Simulation summary

TM gives TiVGe (titanium vanadium germanide) (No. 129) a unit cell volume (6 atoms) of 88.91 Å³.
MACE-MPA-0+D3(BJ) (machine-learned potential) predicts that HfSnS2Se2 (P2/m) has a volume of the unit cell of 142.2 Å³, a number of atoms in the cell of 6 and a volume per atom of 23.70 Å³.
PET-MAD-S 1.6 (machine-learned potential) predicts that SrPb3Po4 (Pm-3m) has a conventional cell volume (8 atoms) of 302.2 Å³.
PET-OMAD-S+D3(BJ) (machine-learned potential) predicts that BS (P-3m1) has a unit cell volume (4 atoms) of 51.83 Å³.
MEAM (force field) gives rock salt titanium(IV) carbide a unit cell volume of 86.35 Å³ and a number of formula units Z of 4.
SOGGA gives the Nb-Ni-Ga compound Nb₆NiGa (No. 200) a cell volume of 129.4 Å³ and a number of atoms in the cell of 8.
r2SCAN gives Y₃Ta₃OsIr₄PtSb₆ (No. 25) a conventional cell volume (Z = 1) of 386.6 Å³.
r²SCAN+rVV10 predicts that KTlBr₂ (potassium thallium bromide) (No. 123) has a unit cell volume (4 atoms) of 142.0 Å³ and a volume per atom of 35.49 Å³.
r²SCAN+rVV10 gives the Ti-Ag-Pd-Zn compound Ti₈AgPdZn₂ (No. 139) a unit-cell volume of 387.1 Å³, a number of atoms in the cell of 24 and a volume per atom of 16.13 Å³.
PBE gives t-hafnium(IV) oxide a cell volume V (6 atoms) of 68.39 Å³.
HSE06 predicts that the Pt-In-Al compound Pt₆InAl (No. 123) has a cell volume of 122.7 Å³, a number of formula units Z of 1 and a volume per atom of 15.34 Å³.
r²SCAN+SOC predicts that In₃SeS (No. 10) has a volume of the conventional unit cell (10 atoms) of 259.5 Å³.